At the r2SCAN + spin-orbit coupling level, CsAcPdO3 (C2/m) shows a spin splitting of the valence band of 0.00 meV, a valence-band spin-splitting constant of 0.00 eV Å, an energy separation of the spin-split conduction bands of 0.00 meV and a spin-splitting coefficient α for conduction electrons of 0.00 eV Å.

At the r2SCAN + spin-orbit coupling level, Rb2SiTe2S (P-1) shows a spin splitting of the valence band of 0.00 meV, a valence-band spin-splitting constant of 0.00 eV Å, an energy separation of the spin-split conduction bands of 0.00 meV and a spin-splitting coefficient α for conduction electrons of 0.00 eV Å.

According to r2SCAN + spin-orbit coupling, CaHf15O31 (P1) has a spin splitting of the valence band of 0.00 meV and an energy separation of the spin-split conduction bands of 0.00 meV.

At the r2SCAN + spin-orbit coupling level, NaYRuH6 (F-43m) shows a spin splitting of the valence band of 80 meV, an energy separation of the spin-split conduction bands of 0.00 meV and a spin-splitting coefficient α for conduction electrons of 0.07 eV Å.